At the DFT-r2SCAN level, Fe4Nb3Sb4Zn (R3m, rhombohedral) shows a unit cell volume (hexagonal axes) of 638.6 Å³ and a number of formula units Z of 3.
At the DFT (LDA) level, As5K2LiSi4Te2 (Cmc2_1, orthorhombic) shows a unit cell volume (Z = 4) of 1431 Å³ and a volume per atom of 25.55 Å³.
At the PET-OMAD-S (machine-learned potential) level, P4Ru6Zr (P-6m2, hexagonal) shows a unit cell volume of 147.8 Å³, a number of atoms in the cell of 11 and a volume per atom of 13.44 Å³.
According to DFT (LDA), HfScN2 (P4/mmm) has a unit cell volume (Z = 1) of 43.81 Å³ and a volume per atom of 10.95 Å³.
According to DFT-r2SCAN, AlMg6Zn (P-6m2, hexagonal) has a unit cell volume (Z = 1) of 161.1 Å³.
According to optB88-vdW, Hg4Se3Te (R3m, rhombohedral) has a unit cell volume (hexagonal axes) of 769.4 Å³ and a number of formula units Z of 3.
At the GFN1-xTB (tight binding) level, Pt (Fm-3m) shows a unit cell volume (4 atoms) of 69.28 Å³.
According to r²SCAN+rVV10, S4SiTe (C222_1, orthorhombic) has a unit cell volume of 656.6 Å³ and a number of formula units Z of 4.
At the revPBE level, BaCuSnO4 (I4mm) shows a unit cell volume (14 atoms) of 204.2 Å³.
According to DFT-PBEsol, β-Ag2Te has a unit cell volume of 261.8 Å³ and a number of atoms in the cell of 12.
According to SG4, TaMoSi3C5 (R3m) has a unit cell volume (hexagonal axes, Z = 3) of 344.0 Å³.
At the DFT-r2SCAN level, MoNiP (P4/nmm, tetragonal) shows a unit cell volume (6 atoms) of 73.80 Å³.
According to DFT-PBEsol, AgScO2 (P63/mmc) has a unit cell volume (Z = 2) of 108.3 Å³ and a volume per atom of 13.54 Å³.
At the OFR2 level, Ta2W5 (R-3m, rhombohedral) shows a unit cell volume (hexagonal axes, 21 atoms) of 340.8 Å³.
At the DFT-r2SCAN level, CoFe2 (P-3m1, trigonal) shows a unit cell volume (3 atoms) of 34.38 Å³ and a volume per atom of 11.46 Å³.
According to r²SCAN+rVV10, bayerite AlH3O3 (P2_1/c, monoclinic) has a unit cell volume (Z = 4) of 199.6 Å³ and a volume per atom of 7.130 Å³.